PBE+D3(BJ) predicts that monoclinic Hf3Ta2S2Se8 (Cm) has a cell volume V (30 atoms) of 669.6 Å³ and a volume per atom of 22.32 Å³.

PET-OMat-S (machine-learned potential) predicts that monoclinic Mg4SnTeSe4 (Cm) has a unit cell volume (Z = 2) of 604.7 Å³ and a volume per atom of 30.23 Å³.

r2SCAN+D3(BJ) predicts that γ-InSe has a unit cell volume (hexagonal axes, Z = 6) of 354.7 Å³ and a volume per atom of 29.56 Å³.

SCAN+rVV10 predicts that D019 Mg3Y (P6_3/mmc) has a volume of the unit cell (8 atoms) of 197.6 Å³.

r2SCAN+rVV10 gives rhombohedral In2Te3 (R-3c) a unit cell volume (hexagonal axes) of 966.6 Å³ and a number of atoms in the cell of 30.

MACE-MPA-0 (machine-learned potential) predicts that tetragonal Zr2Ga (I4/mcm) has a unit cell volume (Z = 4) of 244.0 Å³.

DFT-HSE06 predicts that orthorhombic AuGa (Pnma) (remark: doubtful: it relaxed to a cell whose proportions differ from the given one's by over 8%) has a unit cell volume (8 atoms) of 141.7 Å³ and a volume per atom of 17.71 Å³.

DFT-r2SCAN predicts that tetragonal VPd (P4/mmm) has a unit cell volume (2 atoms) of 27.84 Å³ and a volume per atom of 13.92 Å³.

PET-OMAD-S (machine-learned potential) predicts that rhombohedral Ta2AlB6 (R-3m) has a unit cell volume (hexagonal axes, 27 atoms) of 240.2 Å³.

AM05 gives tetragonal InB4P4Sb (I-4) a conventional cell volume (20 atoms) of 301.7 Å³.

PBE+D3(BJ) predicts that rhombohedral Sc3SbTe6 (R3m) has a volume of the unit cell (hexagonal axes, 30 atoms) of 876.4 Å³.

DFT-r2SCAN predicts that KLi2SbSeS3 (Cm) has a conventional cell volume of 398.3 Å³ and a number of atoms in the cell of 16.

DFT-PBEsol gives tetragonal GdAuOSe (P4/nmm) a unit cell volume of 143.0 Å³ and a number of formula units Z of 2.

r2SCAN+rVV10 predicts that trigonal Sn2S2SeTe (P3m1) has a unit cell volume (6 atoms) of 156.7 Å³.

DFT-PBEsol predicts that monoclinic Tl3Cu5O4 (C2) has a conventional cell volume of 421.5 Å³ and a number of atoms in the cell of 24.

DFT-r2SCAN predicts that Ca3SiS (Imma) has a unit cell volume (20 atoms) of 567.0 Å³.

optB88-vdW predicts that rutile NiF2 (P4_2/mnm) has a unit-cell volume (6 atoms) of 67.56 Å³.

DFT-r2SCAN gives monoclinic V3O (P2_1/m) a cell volume V (8 atoms) of 90.08 Å³ and a volume per atom of 11.26 Å³.

DFT-r2SCAN gives Li5NBr2 (Immm) a unit cell volume of 272.4 Å³ and a number of atoms in the cell of 16.

DFT-r2SCAN predicts that trigonal Ta3Hf3C2N (P3) has a unit cell volume of 131.6 Å³ and a number of formula units Z of 1.

r2SCAN+U gives cubic Zn3Ni13O16 (Im-3m) a volume of the unit cell of 592.0 Å³, a number of atoms in the cell of 64 and a volume per atom of 9.250 Å³.

r2SCAN+rVV10 gives hexagonal CsScCl3 (P6_3/mmc) a cell volume (Z = 4) of 551.6 Å³.

DFT-HSE06 gives rhombohedral LaNiZnGa (R3m) a unit-cell volume (hexagonal axes) of 239.3 Å³ and a number of formula units Z of 3.

DFT-PBEsol predicts that Lu3Au5 (P-62m) has a unit cell volume of 163.8 Å³ and a number of formula units Z of 1.

DFT-PBEsol predicts that Ba2SrTi3O9 (Cmmm) has a unit cell volume of 368.9 Å³ and a number of formula units Z of 2.

DFT-r2SCAN predicts that monoclinic Sr2CoRuO6 (C2/m) has a cell volume (Z = 4) of 490.0 Å³.

DFT-HSE06 gives orthorhombic RbCuMgS2 (Cmme) a volume of the unit cell (Z = 4) of 496.0 Å³ and a volume per atom of 24.80 Å³.

DFT-r2SCAN gives K2HgCl4·H2O (Pbam) a conventional cell volume of 855.2 Å³, a number of atoms in the cell of 40 and a volume per atom of 21.38 Å³.

DFT-r2SCAN predicts that Mo3Sb (Pm-3n) has a unit cell volume (8 atoms) of 131.8 Å³.

DFT-r2SCAN gives MgCr3S4 (C2/c) a unit cell volume (32 atoms) of 541.4 Å³ and a volume per atom of 16.92 Å³.

PET-OMAD-S (machine-learned potential) gives cubic PbTe (Fm-3m) a unit cell volume (8 atoms) of 267.2 Å³.

DFT-r2SCAN predicts that cubic HgNi (Pm-3m) has a volume of the conventional unit cell of 30.09 Å³, a number of formula units Z of 1 and a volume per atom of 15.05 Å³.